Computed values

tetragonal Nb2ZrC3 (space group I4/mmm) (spin-orbit: if heavy) was studied in r2SCAN meta-GGA, where its r2SCAN logarithmically averaged phonon energy ħω_log, with the spin-orbit coupling correction if any equals 23.2 meV, its defect-free London length λ_L equals 44 nm, its ξ_clean (r²SCAN, incl. spin-orbit coupling correction, if any) equals 33 nm, its r2SCAN Fermi-surface spread of the superconducting gap Δ_k, including any spin-orbit correction equals 54 % and its electron–phonon coupling constant times mean square phonon energy (r2SCAN, including any spin–orbit correction) equals 1314 meV².
CuAl2-type NiZr2 (spin-orbit: if heavy) was studied in r2SCAN meta-GGA, where its r2SCAN logarithmically averaged phonon energy ħω_log, with the spin-orbit coupling correction if any equals 12.1 meV, its clean-limit London penetration depth (r2SCAN, with any spin-orbit correction) equals 86 nm, its ξ_clean (r²SCAN, incl. spin-orbit coupling correction, if any) equals 39 nm, its r2SCAN Fermi-surface spread of the superconducting gap Δ_k, including any spin-orbit correction equals 41 % and its electron–phonon coupling constant times mean square phonon energy (r2SCAN, including any spin–orbit correction) equals 184 meV².